Computed values

InMgF3 [Pm-3m]
functional: DFT-PBEsol
frequency of the lowest Γ-point optical mode (negative values denote imaginary frequencies): 57.62 cm-1
mean clamped-ion dielectric constant: 3.754
static refractive index n(0) averaged over directions: 1.938
linear birefringence (e-ray index minus o-ray index): 0.000

strontium calcium indium germanide SrCa2In2Ge [Cmcm, No. 63]
functional: DFT-r2SCAN
remark: metallic, and in good metals electrons carry most of the heat
B/G ratio: 1.44
longitudinal sound velocity: 4.10 km/s
transverse wave speed cT: 2.46 km/s
mean sound velocity vm: 2.72 km/s
θD: 259 K
κL,min: 0.51 W/(m K)

LuScSe2BrCl [Pmm2]
functional: SevenNet-l3i5+D3(BJ) (machine-learned potential)
formation energy per atom: -1.95 eV atom⁻¹

lanthanum palladium phosphide LaPdP [P-6m2, No. 187]
functional: DFT-PBEsol
frequency of the lowest Γ-point optical mode (negative values denote imaginary frequencies): 70.32 cm-1
e-ph resistivity at room temperature (I ∥ ab): 48.01 uOhm cm
c-axis ρe-ph at room temperature: 69.48 uOhm cm
EPC constant λ: 0.254
electron mean free path (EMFP) at room temperature: 7.646 nm